First-principles data

We ran r2SCAN on UOsB4 in Cmmm, #65 and found that its nearest neighbours (B–B) is 1.74 Å, its nearest neighbours (Os–B) is 2.25 Å and its nearest neighbours (U–B) is 2.64 Å.
When Rb4Cd3Cl10 in I4/mmm, #139 is calculated with r2SCAN+rVV10, the energy above hull is 17 meV/atom, the cohesive energy is 3.07 eV/atom and the density is 3.50 g/cm³.
We ran r2SCAN on SrRhPdSnSb in P4/nmm, #129 and found that its states at Fermi level with spin-orbit coupling is 0.46 per eV per atom.
We ran r2SCAN with HSE06 band edges on ScTa on an a-Al2O3 substrate (remark: a learned potential made the glass; doubtful) and found that its hole barrier is 4.802 eV.
When NaPdUS3 in Cmcm, #63 is calculated with r2SCAN, the mean Bader basin volume (Na) is 10.3 Å³, the mean Bader basin volume (Pd) is 19.6 Å³, the mean Bader basin volume (U) is 18.5 Å³ and the mean Bader basin volume (S) is 27.1 Å³.
We ran PBEsol on TbYIn2Al4 in P4/mmm, #123 and found that its density of states within about 0.2 eV of the Fermi level is 1.093 states/eV per atom, its spin polarisation near the Fermi level is -66.09 %, its shear modulus (Hill average) is 56.12 GPa, its Young's modulus (Hill average) is 134.3 GPa, its elastic constant C11 is 142.2 GPa and its elastic constant C12 is 45.58 GPa.
When Rb2LiLuBr6 in Fm-3m, #225 is calculated with r2SCAN+rVV10, the bulk over shear modulus is 1.79, the longitudinal sound speed is 3.03 km/s, the transverse sound speed is 1.71 km/s, the mean sound speed is 1.91 km/s, the Debye temperature is 180 K and the minimum lattice thermal conductivity is 0.36 W/(m K).
We ran r2SCAN on MgZn4S4Se in R3m, #160 and found that its lowest optical phonon at the zone centre (negative if imaginary) is 42.89 cm⁻¹, its mean lattice thermal conductivity at 300 K is 14.09 W/(m K), its lattice thermal conductivity across the c axis at 300 K is 15.73 W/(m K) and its mean lattice thermal conductivity at 300 K with a single isotope of each element is 14.93 W/(m K).
When ScAlSe3 in Ama2, #40 is calculated with HSE06, the theoretical least direct gap is 2.39 eV and the theoretical band gap with spin-orbit coupling is 2.32 eV.
We ran HSE06 on SrLaCuO4 in I4mm and found that its theoretical band gap is 2.02 eV.
When the (001) surface of Ag2ZrF6 in P42/mnm (ending in Ag over 2 F) is calculated with r2SCAN, the outer atoms move out from slab middle (Ag) is -0.13 Å.
We ran HSE06 + spin-orbit coupling on conduction-band electrons in CsMo3S3 in P63/m, #176 and found that its Seebeck coefficient at 600 K (doping 1e+18 per cm³) is -2 μV/K, its Seebeck coefficient at 600 K (doping 1e+19 per cm³) is -4 μV/K and its Seebeck coefficient at 600 K (doping 1e+20 per cm³) is -8 μV/K.
When graphite-type C(0001) covered by Pd(111) is calculated with r2SCAN+rVV10 (remark: this method failed its lab check), the work of separation is 0.61 J/m², the work of adhesion (at most twice the metal's surface energy) is 0.61 J/m² and the contact angle is 133 degrees. As measured, Pd on C (graphite) has a work of adhesion of 2.5 J/m² (1833 K, liquid metal, contact angle).
When SrLaVO4 in Cmcm, #63 is calculated with r2SCAN, the net moment is 0.29 μB/atom.
We ran r2SCAN+U on Mn5(AsO4)3Cl in P63/m and found that its energy of formation is -1.81 eV/atom.
We ran r2SCAN on La11Pt4Ga9 in Cmmm, #65 and found that its states at the Fermi level is 0.54 per eV per atom.